Calculated properties

[r²SCAN+rVV10] C6H16F4N2Si [P21, monoclinic]: number of electrons in occupied 2p states per C atom = 3.1, occupied C 2p band center relative to the valence band maximum = -3.56 eV, number of electrons in occupied 2p states per F atom = 5.7, occupied F 2p band center relative to the valence band maximum = -2.64 eV
[r²SCAN+U+rVV10] AgBr6Mn2Tl [C2/c, monoclinic]: number of electrons in occupied 6s states per Tl atom = 2.0, occupied Tl 6s band center relative to the valence band maximum = -3.45 eV, number of electrons in occupied 6p states per Tl atom = 0.9, number of electrons in occupied 4d states per Ag atom = 9.9, occupied Ag 4d band center relative to the valence band maximum = -2.16 eV, number of electrons in occupied 3d states per Mn atom = 5.2